First-principles data

Within r2SCAN, LiLuPtGa [#216] is found to have a total magnetic moment per formula unit of 0.00 μB. Within revTPSS, Fe5Al4Si [#123] (remark: the magnetic order is undecided) is found to have a total magnetic moment of 2.43 μB/formula unit. Within r2SCAN, Ir2PdGe [P4/mbm] is found to have a total magnetic moment per formula unit of 0.00 μB. WMoF6 [#148] was studied in r2SCAN+U, where its magnetic moment per formula unit equals 0.00 μB. CdZn4O5 [#82] was studied in r2SCAN, where its magnetic moment equals 0.00 μB per formula unit. Li3CuAl2O4F2 [P-3m1] was studied in r2SCAN, where its magnetic moment per formula unit equals 0.00 μB. Cd2SnSiP4 [I-4] was studied in r2SCAN+rVV10, where its total spin moment equals 0.00 μB/formula unit. Within r2SCAN, CsLa2AgSe4 [#63] is found to have a net moment of 0.00 μB/formula unit. Within LAK, PtCoNi6 [P4/mmm] (remark: another spin order may be lower) is found to have a total magnetic moment per formula unit of 7.10 μB. Within r2SCAN, Ba2UO3N [Immm] is found to have a net magnetic moment of 0.00 μB per formula unit. Lu2GeI2 [#166] was studied in vdW-DF3-opt2, where its magnetic moment per formula unit equals 0.00 μB. CoAg3 [Pmm2] was studied in WC (remark: another spin order may be lower), where its total spin moment equals 1.69 μB per formula unit. Fe3SnTe2 [#194] was studied in r2SCAN+rVV10 (remark: another spin order may be lower), where its total magnetic moment per formula unit equals 7.46 μB. FeNi2 [#227] was studied in PBEsol (remark: another spin order may be lower), where its net magnetic moment equals 4.13 μB/formula unit. MnFeSi2As2 [#12] was studied in r2SCAN, where its total magnetic moment equals 0.00 μB/formula unit. Within r2SCAN+rVV10, MgRuB [#180] is found to have a total magnetic moment per formula unit of 0.00 μB. Within PBE, OsFe5Pt2 [Cmmm] (remark: another spin order may be lower) is found to have a net moment per formula unit of 11.60 μB. Within r2SCANh, Na3GaGeO5 [#14] is found to have a magnetic moment per formula unit of 0.00 μB. Hf5O2 [#15] was studied in r2SCAN, where its total magnetic moment equals 0.00 μB per formula unit. Co7In [Fm-3m] was studied in LDA (remark: another spin order may be lower), where its total spin moment per formula unit equals 10.47 μB. Ba3CaTi4O10 [I4/mmm] was studied in r2SCAN (remark: another spin order may be lower), where its total magnetic moment per formula unit equals 0.92 μB. TaVPd10 [#12] was studied in BEEF-vdW (remark: another spin order may be lower), where its total magnetic moment equals 1.53 μB per formula unit. Within PBE, ZrCrCo2 [#186] (remark: another spin order may be lower) is found to have a magnetic moment of 2.30 μB/formula unit. Within r2SCAN+rVV10, α-ZrNI is found to have a total spin moment per formula unit of 0.00 μB. Within vdW-DF-cx, matlockite-type CaIF [#129] is found to have a magnetic moment of 0.00 μB/formula unit. PtBe2 [#63] was studied in r2SCAN, where its net magnetic moment equals 0.00 μB per formula unit. Within PBE, DySCl [#166] (remark: 4f moments left out) is found to have a net magnetic moment of 0.00 μB per formula unit. Within r2SCAN, Nb2V5MnSiB4 [I4cm] is found to have a total magnetic moment of 0.00 μB/formula unit. WNi6Sb [P21/m] was studied in r2SCAN, where its magnetic moment equals 0.00 μB/formula unit. Within PBEsol, Pd3Te2 [#63] is found to have a total magnetic moment per formula unit of 0.00 μB. Within rev-vdW-DF2, AuCoP [F-43m] (remark: another spin order may be lower) is found to have a total magnetic moment of 1.20 μB per formula unit. Ni7Pd5 [#12] was studied in r2SCAN, where its magnetic moment equals 7.4 μB/formula unit.